triclinic ZnCdSn2P3Sb in P1
functional: PBEsol
volume of the conventional unit cell: 204.8 Å³
number of atoms in the cell: 8

orthorhombic Ba2HfZrAu4Ga4 in Imm2
functional: r2SCAN
cell volume V: 550.4 Å³
number of atoms in the cell: 24

orthorhombic LiSrN in Pnma
functional: r2SCAN
volume of the conventional unit cell (12 atoms): 198.4 Å³
volume per atom: 16.53 Å³

orthorhombic Ta3AsP2 in Fdd2
functional: r²SCAN+SOC
unit-cell volume (Z = 8): 780.1 Å³